crystal; symmetry; functional; result
Lu₂In intermetallic; P6₃/mmc, hexagonal; HSE; cell volume (Z = 2) 160.3 Å³
CuRuTa₂ intermetallic; P4/mmm, tetragonal; GGA-PBEsol; unit cell volume (Z = 3) 180.0 Å³